DFT results

| Crystal | Symmetry | System | Theory | Remark | Result | expt. |
|---|---|---|---|---|---|---|
| LiSn₃Sr₂ | No. 63 | - | r2SCAN+rVV10 | - | mass density 4.62 g/cc; cohesive energy 3.26 eV atom⁻¹; density of states at the Fermi energy 0.207 per eV per atom | - |
| rock-salt ScSb | Fm-3m | - | r2SCAN | - | density of states within about 0.2 eV of the Fermi energy 0.145 states/eV per atom; intraband plasma frequency ωp (isotropic average) 2.631 eV; product of resistivity and electron mean free path, averaged over directions 49.78 10⁻¹⁶ Ω m² | - |
| FrSrSb | P63/mmc | - | r2SCAN+rVV10 | - | mass density 6.01 g/cc; energy above the convex hull of competing phases 124 meV atom⁻¹ | - |
| TaV2CN2 | P3m1 | - | PBEsol | - | compression modulus 331 GPa | - |
| B₂FeMoTc | No. 65 | transition: Néel | r2SCAN linear response, Monte Carlo | - | Néel temperature from linear-response theory 598 K | - |
| ordered Mg₀.₅Zn₀.₅Se | No. 166 | under +3.38% shear between [112̄0] and [0001] | PBEsol | - | lowest q = 0 optical phonon frequency ν_opt (minus sign if imaginary) 53.65 1/cm | - |
| Hf2MnIr | P4/mmm | - | r2SCAN | - | formation energy -0.6 eV atom⁻¹ | - |
| CNbPV | No. 160 | - | PBEsol | - | θD from the mean sound velocity 607.5 K | - |
| zinc-blende GaP | F-43m | at 0.5 GPa | PBE0@PBE | - | calculated minimum direct energy gap 3.546 eV | GaP (zincblende, F-43m) at ambient pressure: smallest direct gap 2.8 eV (0 K) |
| Cu₂HfTe₃ | No. 12 | - | r2SCAN | - | mass density 7.59 g/cc; energy above the convex hull of competing phases -31 meV atom⁻¹; cohesive energy 4.05 eV atom⁻¹ | - |
| GdO₃Sc | No. 156 | SL with (m, n) = (1, 1) | PBEsol | - | magnetic moment 1.4 μ_B/atom | - |
| TaP | I41md | - | PET-OMAD-S (machine-learned potential) | - | c44 107.5 GPa; maximum zone-centre vibrational frequency of the computational cell 404.8 1/cm; Voigt-Reuss-Hill Poisson ratio ν_VRH 0.271; polycrystalline longitudinal sound velocity 5.528 km s⁻¹; speed of sound (shear waves, polycrystal) 3.099 km s⁻¹; θD from the mean sound velocity 412.2 K | - |
| IPTi | No. 156 | two-dimensional crystal, 1-layer | PBE+D3(BJ) | - | calculated minimum direct energy gap 0.902 eV | - |
| As₃Cr₅ | No. 62 | - | r2SCAN+rVV10 | the magnetic order is undecided | magnetic moment 0.5 μ_B/atom | - |
| BiCa₆N₂Pb | No. 225 | - | AM05 | - | V/N 23 Å³ per atom | - |
| Au | Fm-3m | - | r2SCAN | - | mass density 18.65 g/cc; cohesive energy 3.42 eV atom⁻¹; density of states at the Fermi energy 0.27 per eV per atom | density 19.32 g/cm³ (cast), cohesive energy 3.81 eV per atom (fcc) |